Computed values

hexagonal Hg2Li (P6_222)
functional: r2SCAN
energy relative to competing phases: 28 meV per atom
density of states at the Fermi energy: 0.27 per eV per atom